With a calculation of effective masses (r2SCAN on HSE06's structure, without spin-orbit coupling), we obtain for orthorhombic Ag2GeS3 [Cmc2_1] a mean hole mass of 1.15 mₑ, a density-of-states mass of the electrons of 0.19 mₑ, an electron mass in the lightest direction of 0.16 mₑ, an electron mass in the heaviest direction of 0.24 mₑ, an electrons' distance to the next band at their edge of 1.14 eV and a density-of-states mass of the holes of 1.85 mₑ.

Calculations on an isolated sheet of hexagonal MoSeTe [P6_3mc] (1 ML) with rVV10 yield a cleavage energy of 0.48 J/m².

With DFT-r2SCAN, we obtain for rhombohedral CsGaH4 [R3m] a volume of 20.1 Å³ per atom.

With DFT-r2SCAN, we obtain for LiIrSi [Pnma] a density of 8.54 g/cm³, a cohesive energy of 5.17 eV/atom and a states at Fermi level of 0.26 per eV per atom.

With DFT-r2SCAN, we obtain for cubic Mn3FeSi [P2_13] a density of 6.42 g/cm³, a cohesive energy of 3.98 eV/atom and a states at Fermi level of 0.44 per eV per atom.

Calculations on alpha-GeTe [R3m] with DFT-PBE yield a formation energy of -0.10 eV per atom. As measured, GeTe (R3m) has a formation enthalpy of -33.5 kJ/mol.

With DFT-r2SCAN, we obtain for orthorhombic AlBN2 (010) [Pmc2_1] (5.0 Å thick film) a mean distance to the nearest neighbour of 1.575 Å, a distance between the film's outermost nuclei of 3.474 Å and a shortest distance between two atoms of 1.451 Å.

Calculations on trigonal ScInYN3 [P3m1] with DFT-PBEsol yield a lowest optical phonon at the zone centre (negative if imaginary) of 104.1 cm⁻¹, a mean lattice thermal conductivity at 300 K of 8.598 W/(m K), a lattice thermal conductivity across the c axis at 300 K of 9.451 W/(m K), a lattice thermal conductivity along the c axis at 300 K of 6.891 W/(m K), a mean lattice thermal conductivity at 300 K with a single isotope of each element of 8.602 W/(m K) and a mean electronic relative permittivity of 9.399.